First-principles data

Calculations on Fe7 O16 Si4 Zn1 (No. 7) with r²SCAN+U yield a magnetic moment of 0.00 μB per formula unit. With r²SCAN+rVV10, we obtain for Ba1 Se6 Te1 (No. 148) a net magnetic moment of 0.00 μB/formula unit. Calculations on ScMnCo2C (P4/mmm) with HSE06 (remark: other calculations of this phase find no net moment) yield a magnetic moment of 6.00 μB/formula unit. With r2SCAN, we obtain for UIr3B2 (P6/mmm) (remark: the magnetic order is undecided) a magnetic moment of 0.00 μB/formula unit. Calculations on Al4 Cd1 Mn1 O8 (No. 216) with r2SCAN (remark: another spin order may be lower) yield a total spin moment of 5.00 μB/formula unit. Calculations on monoclinic RbTaO<sub>3</sub> with r²SCAN+rVV10 yield a magnetic moment of 0.00 μB per formula unit. Calculations on S2 Sn1 Sr1 (No. 6) with r²SCAN+rVV10 yield a total magnetic moment of 0.00 μB per formula unit. Calculations on Fe1 O3 Pt1 (No. 148) with r2SCAN (remark: not the ground state) yield a magnetic moment of 0.00 μB per formula unit. Calculations on Cu2 Se1 Te2 (No. 2) with r2SCAN yield a total spin moment per formula unit of 0.00 μB. With PBEsol, we obtain for Mo2 O8 Ti1 Zr1 (No. 21) (remark: another spin order may be lower) a total spin moment of 3.40 μB per formula unit. Calculations on Heusler ScNi<sub>2</sub>Sn (No. 225) with r2SCAN yield a magnetic moment of 0.00 μB/formula unit. With r2SCAN, we obtain for B4 Ca2 Co1 Rh4 (No. 69) a magnetic moment per formula unit of 0.00 μB. With r²SCAN+U, we obtain for calcite-type CrBO<sub>3</sub> (remark: the magnetic order is undecided) a magnetic moment of 3.0 μB per formula unit. With rev-vdW-DF2, we obtain for FeRhSi (P-62m) (remark: another spin order may be lower) a net moment of 2.60 μB/formula unit. Calculations on H7 Lu1 Os1 Sr1 (No. 156) with r2SCAN yield a magnetic moment per formula unit of 0.00 μB. With r2SCAN, we obtain for K2 Ni1 P2 (No. 63) a magnetic moment per formula unit of 0.00 μB. Calculations on Co1 Ga2 La5 (No. 55) with r2SCAN yield a net magnetic moment of 0.00 μB per formula unit. Calculations on ScRe2 (P63/mmc) with PBE yield a net magnetic moment of 0.00 μB per formula unit. With r2SCAN, we obtain for Mg3MoN3 (Cmcm) a total magnetic moment of 0.00 μB/formula unit. Calculations on Be1 S2 Zn1 (No. 160) with r²SCANh yield a net moment of 0.00 μB/formula unit. With r2SCAN, we obtain for Ti2Zn3Si (P4mm) a magnetic moment per formula unit of 0.00 μB. With r2SCAN, we obtain for Ca2 Ru2 Zn15 (No. 166) a total magnetic moment per formula unit of 0.00 μB. Calculations on Cl7 Cu10 O16 Pb2 Se4 (No. 8) with r²SCAN+U+rVV10 yield a total magnetic moment of 3.00 μB per formula unit. Calculations on I3 Rb1 V1 (No. 194) with PBEsol (remark: not the ground state) yield a net moment of 3.0 μB/formula unit. Calculations on Mg2 Na2 O3 (No. 14) with r2SCAN yield a net magnetic moment of 0.00 μB per formula unit. With PBE, we obtain for Al2 Co1 Rh1 (No. 123) a magnetic moment per formula unit of 0.21 μB. With r2SCAN, we obtain for C2 Mn1 O6 Pb1 (No. 166) (remark: another spin order may be lower) a total spin moment of 5.0 μB per formula unit. Calculations on CuFeO(PO4) (Pnma) with r2SCAN yield a total spin moment per formula unit of 0.00 μB. Calculations on Al2 Co3 (No. 166) with BLYP (remark: another spin order may be lower) yield a total spin moment per formula unit of 2.48 μB. With r²SCAN+U, we obtain for Sr4FeO5 (Pmmm) a total spin moment of 0.00 μB/formula unit. With r2SCAN, we obtain for B6 Ba1 (No. 221) a magnetic moment of 0.00 μB/formula unit. Calculations on Be1 O9 Si4 (No. 5) with HSEsol yield a total magnetic moment of 0.00 μB per formula unit.